NbV3Se2S6 (Pmm2); r²SCAN+rVV10; log moment slope with log volume 0.63; hydrostatic bulk modulus 34.6 GPa
Ti2FeIrSb2 (R3m); r²SCAN; log moment slope with log volume 3.28; hydrostatic bulk modulus 131 GPa
Ho6Co2Ga (Immm); r²SCAN (remark: 4f moments left out); log moment slope with log volume 4.96; hydrostatic bulk modulus 57.9 GPa
V2Pd8Al (C2/m); r²SCAN; log moment slope with log volume 1.55; hydrostatic bulk modulus 174 GPa